Calculated properties

| formula | symmetry | method | result |
|---|---|---|---|
| rock-salt yttrium monosulfide | - | mBEEF | conventional cell volume 169.2 Å³; number of formula units Z 4 |
| rhombohedral indium gallium nitride In3GaN4 | R-3m | PET-OMat-S+D3(BJ) (machine-learned potential) | cell volume (hexagonal axes) 286.7 Å³; number of formula units Z 3; volume per atom 11.95 Å³ |